Simulation summary

realgar (As4S4) (space group P21/c), interstitial Co by the study of a defect in HSE06 (with r2SCAN+rVV10's lattice and size correction) -> E$_{C}$ − E$_{D}$ (HSE06) 1.21 eV, deepest defect transition level measured from the nearer of the VBM and CBM (HSE06) 1.21 eV
fergusonite YNbO4 (space group C2/c), Cr on Nb's site by the study of a defect in HSE06 (with r2SCAN's lattice and size correction) -> E$_{C}$ − E$_{D}$ (HSE06) 3.56 eV, defect acceptor ionization energy E$_{A}$ − E$_{V}$ calculated with HSE06 2.37 eV, deepest defect transition level measured from the nearer of the VBM and CBM (HSE06) 2.37 eV